Calculations on Ca<sub>2</sub>Sn<sub>3</sub>O<sub>8</sub> (calcium tin oxide) (C2/m) with DFT-r2SCAN yield a vibrational entropy (50 K) of 13 J/(mol K), a vibrational entropy (100 K) of 55 J/(mol K), a vibrational entropy (200 K) of 153 J/(mol K), a vibrational entropy (298 K) of 243 J/(mol K), a vibrational entropy (600 K) of 439 J/(mol K) and a vibrational entropy (1000 K) of 598 J/(mol K). Calculations on pyrochlore Nd<sub>2</sub>Ru<sub>2</sub>O<sub>7</sub> with DFT-r2SCAN yield a vibrational entropy (50 K) of 16 J/(mol K), a vibrational entropy (100 K) of 56 J/(mol K), a vibrational entropy (200 K) of 145 J/(mol K), a vibrational entropy (298 K) of 223 J/(mol K), a vibrational entropy (600 K) of 390 J/(mol K) and a vibrational entropy (1000 K) of 526 J/(mol K). Calculations on HfZr3S8 (R-3m) with r2SCAN+rVV10 yield a vibrational entropy (50 K) of 38 J/(mol K), a vibrational entropy (100 K) of 107 J/(mol K), a vibrational entropy (200 K) of 244 J/(mol K), a vibrational entropy (298 K) of 346 J/(mol K), a vibrational entropy (600 K) of 544 J/(mol K) and a vibrational entropy (1000 K) of 695 J/(mol K). With DFT-r2SCAN, we obtain for double perovskite LiSm<sub>2</sub>OsO<sub>6</sub> a vibrational entropy (50 K) of 16 J/(mol K), a vibrational entropy (100 K) of 55 J/(mol K), a vibrational entropy (200 K) of 137 J/(mol K), a vibrational entropy (298 K) of 207 J/(mol K), a vibrational entropy (600 K) of 359 J/(mol K) and a vibrational entropy (1000 K) of 481 J/(mol K). With DFT-r2SCAN, we obtain for ZnPdGaO4 (C2/m) a vibrational entropy (50 K) of 7.0 J/(mol K), a vibrational entropy (100 K) of 30.1 J/(mol K), a vibrational entropy (200 K) of 85.4 J/(mol K), a vibrational entropy (298 K) of 135.1 J/(mol K), a vibrational entropy (600 K) of 240.8 J/(mol K) and a vibrational entropy (1000 K) of 326.9 J/(mol K). Calculations on half-Heusler TaPtGa with DFT-r2SCAN yield a vibrational entropy (50 K) of 8.4 J/(mol K), a vibrational entropy (100 K) of 32.4 J/(mol K), a vibrational entropy (200 K) of 73.5 J/(mol K), a vibrational entropy (298 K) of 101.1 J/(mol K), a vibrational entropy (600 K) of 151.8 J/(mol K) and a vibrational entropy (1000 K) of 189.9 J/(mol K). With r2SCAN+rVV10, we obtain for CsMnP (P4/nmm) a vibrational entropy (50 K) of 16.5 J/(mol K), a vibrational entropy (100 K) of 42.9 J/(mol K), a vibrational entropy (200 K) of 83.1 J/(mol K), a vibrational entropy (298 K) of 110.4 J/(mol K), a vibrational entropy (600 K) of 161.1 J/(mol K) and a vibrational entropy (1000 K) of 198.9 J/(mol K). Calculations on CaPdTeO6 (P-31c) with DFT-r2SCAN yield a vibrational entropy (50 K) of 9.0 J/(mol K), a vibrational entropy (100 K) of 34.2 J/(mol K), a vibrational entropy (200 K) of 96.3 J/(mol K), a vibrational entropy (298 K) of 153.9 J/(mol K), a vibrational entropy (600 K) of 285.3 J/(mol K) and a vibrational entropy (1000 K) of 393.3 J/(mol K). With DFT-r2SCAN, we obtain for Nd<sub>3</sub>CuGeS<sub>7</sub> (P6<sub>3</sub>) a vibrational entropy (50 K) of 37 J/(mol K), a vibrational entropy (100 K) of 119 J/(mol K), a vibrational entropy (200 K) of 264 J/(mol K), a vibrational entropy (298 K) of 368 J/(mol K), a vibrational entropy (600 K) of 568 J/(mol K) and a vibrational entropy (1000 K) of 718 J/(mol K). With DFT-r2SCAN, we obtain for Nd3Si2O8Cl (Pnma) a vibrational entropy (50 K) of 20 J/(mol K), a vibrational entropy (100 K) of 73 J/(mol K), a vibrational entropy (200 K) of 185 J/(mol K), a vibrational entropy (298 K) of 277 J/(mol K), a vibrational entropy (600 K) of 480 J/(mol K) and a vibrational entropy (1000 K) of 647 J/(mol K). Calculations on MnAlGe (Pnma) with DFT-r2SCAN yield a vibrational entropy (50 K) of 5.7 J/(mol K), a vibrational entropy (100 K) of 25.2 J/(mol K), a vibrational entropy (200 K) of 62.4 J/(mol K), a vibrational entropy (298 K) of 88.8 J/(mol K), a vibrational entropy (600 K) of 138.9 J/(mol K) and a vibrational entropy (1000 K) of 176.7 J/(mol K). Calculations on Li<sub>2</sub>VF<sub>6</sub> (lithium vanadium fluoride) (P4<sub>2</sub>/mnm) with r2SCAN+U yield a vibrational entropy (50 K) of 9.0 J/(mol K), a vibrational entropy (100 K) of 41.4 J/(mol K), a vibrational entropy (200 K) of 118.8 J/(mol K), a vibrational entropy (298 K) of 184.5 J/(mol K), a vibrational entropy (600 K) of 323.1 J/(mol K) and a vibrational entropy (1000 K) of 433.8 J/(mol K). With DFT-r2SCAN, we obtain for GaTaO<sub>4</sub> (gallium tantalum oxide) (C2/m) a vibrational entropy (50 K) of 7.2 J/(mol K), a vibrational entropy (100 K) of 27.6 J/(mol K), a vibrational entropy (200 K) of 74.4 J/(mol K), a vibrational entropy (298 K) of 114.0 J/(mol K), a vibrational entropy (600 K) of 202.2 J/(mol K) and a vibrational entropy (1000 K) of 274.2 J/(mol K). With DFT-r2SCAN, we obtain for ordered Hf<sub>0.5</sub>Zr<sub>0.5</sub>O<sub>2</sub> (P-1) a vibrational entropy (50 K) of 2.4 J/(mol K), a vibrational entropy (100 K) of 11.4 J/(mol K), a vibrational entropy (200 K) of 33.6 J/(mol K), a vibrational entropy (298 K) of 53.7 J/(mol K), a vibrational entropy (600 K) of 98.1 J/(mol K) and a vibrational entropy (1000 K) of 134.4 J/(mol K). With r2SCAN+U, we obtain for NiPtF<sub>6</sub> (nickel platinum fluoride) (R-3) a vibrational entropy (50 K) of 12.8 J/(mol K), a vibrational entropy (100 K) of 46.4 J/(mol K), a vibrational entropy (200 K) of 118.4 J/(mol K), a vibrational entropy (298 K) of 176.8 J/(mol K), a vibrational entropy (600 K) of 300.8 J/(mol K) and a vibrational entropy (1000 K) of 398.4 J/(mol K). With r2SCAN+rVV10, we obtain for K2NiF4-type Cs<sub>2</sub>CdCl<sub>4</sub> (I4/mmm) a vibrational entropy (50 K) of 65.1 J/(mol K), a vibrational entropy (100 K) of 147.0 J/(mol K), a vibrational entropy (200 K) of 253.4 J/(mol K), a vibrational entropy (298 K) of 319.9 J/(mol K), a vibrational entropy (600 K) of 439.6 J/(mol K) and a vibrational entropy (1000 K) of 528.5 J/(mol K).